DFT results

When SrSi(BO3)2 (R-3) (at 300 K) is calculated with r²SCAN, the frequency below which heat is carried in 100 nm grains (50%) is 148 cm-1 and the frequency below which heat is carried in 100 nm grains (90%) is 421 cm-1.

When a cubic GaAs(100)/tetragonal ZnSnP₂(100) junction, fit 2 is calculated with r2SCAN+rVV10 with HSE06 band edges (remark: not checked against measurements), the valence offset (film less substrate) is 0.32 eV and the conduction offset (film less substrate) is -0.09 eV. When the interface of GaAs with ZnSnP2 is measured, the valence band offset is 0.13 eV (GaAs's edge is the higher) and the conduction band offset is 0.03 eV (in size, staggered gaps).